DFT results

## Ba1 Sn5 in P6/mmm, No. 191
r²SCAN results
conventional cell volume: 182.3 Å³
number of formula units Z: 1
volume per atom: 30.39 Å³

## O4 Sc1 Ta1 in Cmc2<sub>1</sub>, No. 36
SevenNet-0 (machine-learned potential) results
cell volume (24 atoms): 313.3 Å³
volume per atom: 13.05 Å³

## F2 H1 In1 in P4/mmm, No. 123
PBEsol results
unit cell volume: 65.34 Å³
number of formula units Z: 1

## H2 Mg1 O4 Pt1 in P6<sub>3</sub>/m, No. 176
r²SCAN results
volume of the unit cell (Z = 6): 570.7 Å³